DFT results

## NdAuAs2 [Pnma]
r2SCAN results
unit cell volume: 350.9 Å³
number of formula units Z: 4
volume per atom: 21.93 Å³

## F$_{6}$Rb$_{2}$Th [P$\bar{6}$2m]
r2SCAN results
cell volume V (Z = 1): 156.3 Å³

## BeCu$_{2}$S$_{3}$SeSn [P1]
HSE06 results
cell volume: 154.6 Å³
number of atoms in the cell: 8
volume per atom: 19.32 Å³

## As$_{2}$Ta [P6$_{4}$22]
OFR2 results
unit cell volume (Z = 3): 149.1 Å³

## La2MgZrO6 [C2/m]
r2SCAN results
unit cell volume (20 atoms): 264.6 Å³

## ordered Sn$_{0.125}$Si$_{0.375}$Ge$_{0.5}$ [R3m]
SevenNet-l3i5 (machine-learned potential) results
cell volume V (hexagonal axes, 24 atoms): 565.8 Å³
volume per atom: 23.58 Å³

## GeSb$_{4}$Se$_{7}$ [P$\bar{3}$m1]
r²SCAN+rVV10 results
unit cell volume (Z = 1): 315.5 Å³

## AuCuIn$_{2}$ [P$\bar{3}$m1]
revPBE+D3(BJ) results
volume of the conventional unit cell: 80.17 Å³
number of atoms in the cell: 4
volume per atom: 20.04 Å³